Calculated properties

formula, symmetry, method, computed band gap [eV]
Cd2Sn2PSb3, No. 5, hybrid DFT (HSE06), 0.28